| Crystal | Symmetry | Theory | E_form [eV atom⁻¹] |
|---|---|---|---|
| Cr2Ta2C3 | C2/m, monoclinic | r2SCAN+rVV10 | -0.43 |